DFT results

## CsCaP<sub>3</sub>O<sub>9</sub> in Pnma, #62
DFT-r2SCAN results
bulk over shear modulus: 1.70
longitudinal sound speed: 4.75 km/s
transverse sound speed: 2.72 km/s
mean sound speed: 3.03 km/s
Debye temperature: 349 K
minimum lattice thermal conductivity: 0.85 W/(m K)

## CaTaF<sub>7</sub> in P2<sub>1</sub>/m, #11
DFT-r2SCAN results
bulk over shear modulus: 2.43
longitudinal sound speed: 4.32 km/s
transverse sound speed: 2.23 km/s
mean sound speed: 2.49 km/s
Debye temperature: 324 K
minimum lattice thermal conductivity: 0.93 W/(m K)

## CoMnO4 in Pmc21
r2SCAN+U+rVV10 results
bulk over shear modulus: 1.67
longitudinal sound speed: 5.40 km/s
transverse sound speed: 3.12 km/s
mean sound speed: 3.46 km/s
Debye temperature: 475 K
minimum lattice thermal conductivity: 1.4 W/(m K)

## Cs<sub>2</sub>YbBr<sub>2</sub>F<sub>2</sub> in I4/mmm, #139
r2SCAN+rVV10 results
bulk over shear modulus: 2.11
longitudinal sound speed: 2.88 km/s
transverse sound speed: 1.55 km/s
mean sound speed: 1.73 km/s
Debye temperature: 170 K
minimum lattice thermal conductivity: 0.36 W/(m K)

## Cs<sub>4</sub>PbU<sub>3</sub>S<sub>12</sub> in Im-3m, #229
r2SCAN+rVV10 results
bulk over shear modulus: 1.82
longitudinal sound speed: 4.15 km/s
transverse sound speed: 2.34 km/s
mean sound speed: 2.60 km/s
Debye temperature: 252 K
minimum lattice thermal conductivity: 0.52 W/(m K)

## TiV<sub>3</sub>O<sub>8</sub> in P1, #1
r2SCAN+U results
bulk over shear modulus: 2.77
longitudinal sound speed: 8.00 km/s
transverse sound speed: 3.95 km/s
mean sound speed: 4.43 km/s
Debye temperature: 583 K
minimum lattice thermal conductivity: 1.7 W/(m K)

## CaLa<sub>2</sub>As<sub>2</sub> in P4/mbm, #127
r2SCAN+rVV10 results
remark: metallic, and in good metals electrons carry most of the heat
bulk over shear modulus: 1.54
longitudinal sound speed: 4.54 km/s
transverse sound speed: 2.68 km/s
mean sound speed: 2.97 km/s
Debye temperature: 292 K
minimum lattice thermal conductivity: 0.60 W/(m K)

## Ba<sub>6</sub>PN<sub>2</sub>F<sub>3</sub> in C2/m, #12
r2SCAN+rVV10 results
bulk over shear modulus: 2.60
longitudinal sound speed: 3.51 km/s
transverse sound speed: 1.77 km/s
mean sound speed: 1.99 km/s
Debye temperature: 204 K
minimum lattice thermal conductivity: 0.47 W/(m K)

## Ir4InBi12 in Im-3
r2SCAN+rVV10 results
remark: metallic, and in good metals electrons carry most of the heat
bulk over shear modulus: 2.04
longitudinal sound speed: 3.47 km/s
transverse sound speed: 1.89 km/s
mean sound speed: 2.10 km/s
Debye temperature: 209 K
minimum lattice thermal conductivity: 0.45 W/(m K)

## BaSr<sub>2</sub>Zn<sub>2</sub> in C2/c, #15
DFT-r2SCAN results
remark: metallic, and in good metals electrons carry most of the heat
bulk over shear modulus: 2.36
longitudinal sound speed: 2.53 km/s
transverse sound speed: 1.31 km/s
mean sound speed: 1.47 km/s
Debye temperature: 129 K
minimum lattice thermal conductivity: 0.25 W/(m K)

## ordered Hf<sub>0.25</sub>Zr<sub>0.75</sub>Se<sub>2</sub> in R-3m, #166
r2SCAN+rVV10 results
bulk over shear modulus: 1.92
longitudinal sound speed: 3.12 km/s
transverse sound speed: 1.73 km/s
mean sound speed: 1.93 km/s
Debye temperature: 193 K
minimum lattice thermal conductivity: 0.42 W/(m K)

## VAuGa in P4/nmm, #129
DFT-r2SCAN results
remark: metallic, and in good metals electrons carry most of the heat
bulk over shear modulus: 3.12
longitudinal sound speed: 3.80 km/s
transverse sound speed: 1.80 km/s
mean sound speed: 2.03 km/s
Debye temperature: 242 K
minimum lattice thermal conductivity: 0.66 W/(m K)

## AuIrTe<sub>4</sub> in P2/m, #10
r2SCAN+rVV10 results
bulk over shear modulus: 1.34
longitudinal sound speed: 3.07 km/s
transverse sound speed: 1.88 km/s
mean sound speed: 2.07 km/s
Debye temperature: 207 K
minimum lattice thermal conductivity: 0.43 W/(m K)

## Sr<sub>3</sub>Gd<sub>4</sub>O<sub>9</sub> in R3, #146
DFT-r2SCAN results
bulk over shear modulus: 2.51
longitudinal sound speed: 5.19 km/s
transverse sound speed: 2.65 km/s
mean sound speed: 2.97 km/s
Debye temperature: 346 K
minimum lattice thermal conductivity: 0.89 W/(m K)

## ScMgSn in I4/mmm, #139
DFT-r2SCAN results
remark: metallic, and in good metals electrons carry most of the heat
bulk over shear modulus: 1.63
longitudinal sound speed: 5.11 km/s
transverse sound speed: 2.97 km/s
mean sound speed: 3.29 km/s
Debye temperature: 345 K
minimum lattice thermal conductivity: 0.76 W/(m K)

## TiNiIr2 in P4/mmm
DFT-r2SCAN results
remark: metallic, and in good metals electrons carry most of the heat
bulk over shear modulus: 1.81
longitudinal sound speed: 5.66 km/s
transverse sound speed: 3.20 km/s
mean sound speed: 3.55 km/s
Debye temperature: 446 K
minimum lattice thermal conductivity: 1.2 W/(m K)

## Sr<sub>2</sub>GaGe in Amm2, #38
DFT-r2SCAN results
remark: metallic, and in good metals electrons carry most of the heat
bulk over shear modulus: 1.28
longitudinal sound speed: 4.21 km/s
transverse sound speed: 2.60 km/s
mean sound speed: 2.87 km/s
Debye temperature: 275 K
minimum lattice thermal conductivity: 0.54 W/(m K)

## Ba<sub>2</sub>Mg<sub>15</sub>Zn<sub>2</sub> in R-3m, #166
DFT-r2SCAN results
remark: metallic, and in good metals electrons carry most of the heat
bulk over shear modulus: 1.57
longitudinal sound speed: 4.83 km/s
transverse sound speed: 2.83 km/s
mean sound speed: 3.14 km/s
Debye temperature: 318 K
minimum lattice thermal conductivity: 0.67 W/(m K)

## ErCoGa in Pnma, #62
DFT-r2SCAN results
remark: metallic, and in good metals electrons carry most of the heat
bulk over shear modulus: 1.76
longitudinal sound speed: 4.00 km/s
transverse sound speed: 2.27 km/s
mean sound speed: 2.53 km/s
Debye temperature: 290 K
minimum lattice thermal conductivity: 0.71 W/(m K)

## SrFeGa<sub>3</sub> in Pm-3m, #221
DFT-r2SCAN results
remark: metallic, and in good metals electrons carry most of the heat
bulk over shear modulus: 1.88
longitudinal sound speed: 4.42 km/s
transverse sound speed: 2.47 km/s
mean sound speed: 2.75 km/s
Debye temperature: 301 K
minimum lattice thermal conductivity: 0.70 W/(m K)

## Ag<sub>2</sub>Hf(PO<sub>4</sub>)<sub>2</sub> in P-3, #147
DFT-r2SCAN results
bulk over shear modulus: 4.05
longitudinal sound speed: 4.30 km/s
transverse sound speed: 1.85 km/s
mean sound speed: 2.09 km/s
Debye temperature: 258 K
minimum lattice thermal conductivity: 0.76 W/(m K)

## Sr4CuGa3 in Pmm2
DFT-r2SCAN results
remark: metallic, and in good metals electrons carry most of the heat
bulk over shear modulus: 2.12
longitudinal sound speed: 3.43 km/s
transverse sound speed: 1.85 km/s
mean sound speed: 2.06 km/s
Debye temperature: 197 K
minimum lattice thermal conductivity: 0.41 W/(m K)

## Eu2Zn2As3 in C2/m
DFT-r2SCAN results
remark: metallic, and in good metals electrons carry most of the heat
bulk over shear modulus: 1.59
longitudinal sound speed: 3.96 km/s
transverse sound speed: 2.32 km/s
mean sound speed: 2.57 km/s
Debye temperature: 270 K
minimum lattice thermal conductivity: 0.60 W/(m K)

## Pd<sub>4</sub>Ag<sub>4</sub>Au in I4/mmm, #139
DFT-r2SCAN results
remark: metallic, and in good metals electrons carry most of the heat
bulk over shear modulus: 3.21
longitudinal sound speed: 4.09 km/s
transverse sound speed: 1.92 km/s
mean sound speed: 2.16 km/s
Debye temperature: 254 K
minimum lattice thermal conductivity: 0.69 W/(m K)

## orthorhombic Cu<sub>8</sub>GeS<sub>6</sub>
DFT-r2SCAN results
bulk over shear modulus: 2.87
longitudinal sound speed: 4.35 km/s
transverse sound speed: 2.12 km/s
mean sound speed: 2.38 km/s
Debye temperature: 282 K
minimum lattice thermal conductivity: 0.76 W/(m K)

## ordered HgSn<sub>0.5</sub>Si<sub>0.5</sub>P<sub>2</sub> in I-4, #82
DFT-r2SCAN results
bulk over shear modulus: 1.98
longitudinal sound speed: 4.54 km/s
transverse sound speed: 2.49 km/s
mean sound speed: 2.78 km/s
Debye temperature: 290 K
minimum lattice thermal conductivity: 0.65 W/(m K)

## MnCu<sub>5</sub> in C2/m, #12
DFT-r2SCAN results
remark: metallic, and in good metals electrons carry most of the heat
bulk over shear modulus: 2.58
longitudinal sound speed: 5.05 km/s
transverse sound speed: 2.55 km/s
mean sound speed: 2.86 km/s
Debye temperature: 372 K
minimum lattice thermal conductivity: 1.1 W/(m K)

## Sc<sub>4</sub>CBi<sub>2</sub> in I4/mmm, #139
DFT-r2SCAN results
remark: metallic, and in good metals electrons carry most of the heat
bulk over shear modulus: 1.82
longitudinal sound speed: 4.40 km/s
transverse sound speed: 2.48 km/s
mean sound speed: 2.76 km/s
Debye temperature: 294 K
minimum lattice thermal conductivity: 0.67 W/(m K)

## Zn3CrN4 in Pmn21
DFT-r2SCAN results
bulk over shear modulus: 2.46
longitudinal sound speed: 6.83 km/s
transverse sound speed: 3.51 km/s
mean sound speed: 3.93 km/s
Debye temperature: 521 K
minimum lattice thermal conductivity: 1.5 W/(m K)

## BaMoN<sub>3</sub> in C2/m, #12
DFT-r2SCAN results
bulk over shear modulus: 3.26
longitudinal sound speed: 5.30 km/s
transverse sound speed: 2.47 km/s
mean sound speed: 2.79 km/s
Debye temperature: 324 K
minimum lattice thermal conductivity: 0.87 W/(m K)

## Sc<sub>2</sub>Zr in C2/c, #15
DFT-r2SCAN results
remark: metallic, and in good metals electrons carry most of the heat
bulk over shear modulus: 1.79
longitudinal sound speed: 5.28 km/s
transverse sound speed: 2.98 km/s
mean sound speed: 3.32 km/s
Debye temperature: 342 K
minimum lattice thermal conductivity: 0.75 W/(m K)

## YSbTe in I4/mmm, #139
r2SCAN+rVV10 results
remark: metallic, and in good metals electrons carry most of the heat
bulk over shear modulus: 1.72
longitudinal sound speed: 4.22 km/s
transverse sound speed: 2.42 km/s
mean sound speed: 2.68 km/s
Debye temperature: 263 K
minimum lattice thermal conductivity: 0.55 W/(m K)